Calculated properties

crystal  symmetry  case  theory  remark  result
Ho2Ti2O7  Fd-3m  -  r²SCAN  -  field gradient Vzz (Ti) 4.70 ×10²¹ V/m²; field gradient's asymmetry (Ti) 0.00; quadrupole coupling size (Ti) 28.1 MHz; highest NQR line (Ti) 6.01 MHz
MgPb4SSe4  I4/m, #87  P = 1.5 GPa  r²SCAN  -  hole mass (harmonic mean over directions) 0.212 m_e
LuRu deposited on ZrO2  -  -  r2SCAN with HSE06 band edges  a learned potential made the glass; doubtful  hole barrier 4.28 eV
crystalline Hf3MoC4 deposited on ZrO2, interfacial oxygen 4.5 nm⁻²  -  -  r2SCAN with HSE06 band edges  a learned potential made the glass; doubtful  hole barrier 4.256 eV
Mg3Be2Se3Te2  R3m, #160  P = 4 GPa  SevenNet-l3i5 (machine-learned potential)  -  volume 19.5 Å³/atom
CsKAuAs  Ama2, #40  -  HSE06  -  theoretical smallest direct gap 1.710 eV
La3Ag2Au9  Immm, #71  -  r²SCAN  -  states at the Fermi level per eV per atom of its element (La 5d) 0.80; states at the Fermi level per eV per atom of its element (La 4f) 0.12; states at the Fermi level per eV per atom of its element (Ag 4d) 0.038; states at the Fermi level per eV per atom of its element (Au 5d) 0.062
TlScSe4  P4/nbm  -  r2SCAN+rVV10 shifted to the HSE06 gap  -  refractive index at long wavelengths 3.12; electronic permittivity 9.72; refractive index at 589 nm 3.87; birefringence at long wavelengths 0.467; birefringence at 589 nm 0.673; onset of direct absorption at 1 per μm 2.03 eV
SrRhIrGe2  I-4m2, #119  -  r²SCAN  -  volume 19.1 Å³/atom
LiN3·H2O  P63/mcm, #193  conduction electrons  r2SCAN + spin-orbit coupling  -  Seebeck coefficient at 300 K (doping 1e+18 per cm³) -561 μV/K; Seebeck coefficient at 300 K (doping 1e+19 per cm³) -364 μV/K; Seebeck coefficient at 300 K (doping 1e+20 per cm³) -180 μV/K; Seebeck coefficient at 300 K (doping 1e+21 per cm³) -53 μV/K
NbMo4  C2/m, #12  -  r²SCAN  -  colour CIELAB (L*) 82; colour CIELAB (a*) -1; colour CIELAB (b*) 0.00; colour CIELAB (C*) 1
LiZn2ReN4  Pmn21, #31  -  r²SCAN  -  energy above hull 0.0 meV/atom; cohesive energy 4.29 eV/atom; density 6.54 g/cm³; formation energy with spin-orbit coupling -0.381 eV/atom
Li6NBr3  Ibca, #73  -  r2SCAN shifted to the HSE06 gap  -  onset of direct absorption at 1 per μm 3.57 eV; theoretical onset above band gap 0.09 eV; onset of direct absorption at 10 per μm 4.24 eV; direct absorption at 589 nm 0.00 per μm; efficiency of an ideal solar cell 0.5 μm thick by direct absorption 1.0 %
delafossite YCuO2  R-3m  at 300 K  r²SCAN  -  median free path (heat carriers) 140 nm; median speed (heat carriers) 3.3 km/s; median lifetime (heat carriers) 39 ps
TlCaScCl6  P-31c, #163  -  r2SCAN+rVV10  -  electron density of states mass 5.6 m_e; effective density of conduction states at 300 K 3.3e+20 per cm³; distance to the next conduction band 0.00 eV; hole mass 0.87 m_e; hole density of states mass 0.84 m_e; effective density of valence states at 300 K 1.9e+19 per cm³
NiSnBr6  P-31c, #163  -  HSE06  -  theoretical least direct gap 2.93 eV; theoretical band gap with spin-orbit coupling 2.85 eV
Sr2NF  Fd-3m  -  r²SCAN  without LO-TO splitting  top optical phonon 466 cm-1
MgBeCd4Se2Te4  C2  +2% uniaxial strain along [010]  HSE06  -  theoretical band gap 1.71 eV
MgCdTe2  P3m1, #156  -  r2SCAN+rVV10  -  electrons per atom (filled shells, Cd 4d) 10; band centre from the valence band top (filled shells, Cd 4d) -8.08 eV; electrons per atom (filled shells, Te 5s) 1.9; band centre from the valence band top (filled shells, Te 5s) -10.51 eV; electrons per atom (filled shells, Te 5p) 5.2; band centre from the valence band top (filled shells, Te 5p) -1.78 eV
V32N3  P2/m  (001) surface  r²SCAN  -  work function 4.70 eV
Zr5Ir3  P63/mcm  -  r²SCAN  -  vibrational free energy (50 K) 23 meV/atom; vibrational free energy (100 K) 18 meV/atom; vibrational free energy (200 K) -6 meV/atom; vibrational free energy (298 K) -41 meV/atom; vibrational free energy (600 K) -193 meV/atom; vibrational free energy (1000 K) -454 meV/atom
Cu3PSe2S2  Pmn21, #31  -  r²SCAN  -  highest phonon frequency 439 cm-1; highest longitudinal phonon frequency at gamma 434 cm-1; mean phonon frequency 194 cm-1; Debye temperature of the mean phonon frequency 373 K; widest phonon gap 66 cm-1; zero point energy 36.1 meV/atom
KYCu2P2  P-3m1, #164  -  r²SCAN  -  field gradient Vzz (K) -2.58 ×10²¹ V/m²; field gradient's asymmetry (K) 0.00; quadrupole coupling size (K) 3.76 MHz; highest NQR line (K) 1.88 MHz; field gradient Vzz (Y) 0.14 ×10²¹ V/m²; field gradient's asymmetry (Y) 0.00
CaMnGe2O6  C2/c, #15  -  r2SCAN+U+rVV10  -  volume 12.2 Å³/atom